First-principles data

| Compound | Symmetry | Functional | Result |
|---|---|---|---|
| monoclinic PoBr | C2/m, monoclinic | r2SCAN+rVV10 | Bader volume averaged over Po sites 33.0 Å³; Bader volume averaged over Br sites 36.2 Å³ |
| Y5Sn11 | Immm | r2SCAN meta-GGA | Bader volume averaged over Y sites 17.2 Å³; Bader volume averaged over Sn sites 30.2 Å³ |
| monoclinic Sc4Pt2In5 | P2/m, monoclinic | r2SCAN meta-GGA | Bader volume averaged over Sc sites 11.8 Å³; Bader volume averaged over Pt sites 25.3 Å³; Bader volume averaged over In sites 27.7 Å³ |
| LaRu2P | Cmcm | r2SCAN meta-GGA | Bader volume averaged over La sites 20.1 Å³; Bader volume averaged over Ru sites 18.7 Å³; Bader volume averaged over P sites 15.6 Å³ |
| orthorhombic KPaUO6 | Imma, orthorhombic | r2SCAN meta-GGA | Bader volume averaged over K sites 25.0 Å³; Bader volume averaged over Pa sites 15.9 Å³; Bader volume averaged over U sites 14.3 Å³; Bader volume averaged over O sites 18.1 Å³ |
| cubic U4Ru7Ge6 | Im-3m, cubic | r2SCAN meta-GGA | Bader volume averaged over U sites 18.5 Å³; Bader volume averaged over Ru sites 17.1 Å³; Bader volume averaged over Ge sites 16.1 Å³ |
| hexagonal Sr6Sn2Ge | P-62m, hexagonal | r2SCAN meta-GGA | Bader volume averaged over Sr sites 24.3 Å³; Bader volume averaged over Sn sites 64.2 Å³; Bader volume averaged over Ge sites 57.8 Å³ |
| SrHf(AsO4)2 | P-3 | r2SCAN meta-GGA | Bader volume averaged over Sr sites 17.8 Å³; Bader volume averaged over Hf sites 9.9 Å³; Bader volume averaged over As sites 7.5 Å³; Bader volume averaged over O sites 16.7 Å³ |
| tetragonal YCrFeSi2 | I-4m2, tetragonal | r2SCAN meta-GGA | Bader volume averaged over Y sites 14.6 Å³; Bader volume averaged over Cr sites 12.4 Å³; Bader volume averaged over Fe sites 14.1 Å³; Bader volume averaged over Si sites 19.1 Å³ |
| orthorhombic Sr3In2As4 | Pnnm, orthorhombic | r2SCAN+rVV10 | Bader volume averaged over Sr sites 20.0 Å³; Bader volume averaged over In sites 23.2 Å³; Bader volume averaged over As sites 37.6 Å³ |
| CsCl-type NpAs | Pm-3m | r2SCAN meta-GGA | Bader volume averaged over Np sites 21.6 Å³; Bader volume averaged over As sites 24.4 Å³ |
| La2Ag2Al3 | C2/m | r2SCAN meta-GGA | Bader volume averaged over La sites 24.0 Å³; Bader volume averaged over Ag sites 26.2 Å³; Bader volume averaged over Al sites 19.4 Å³ |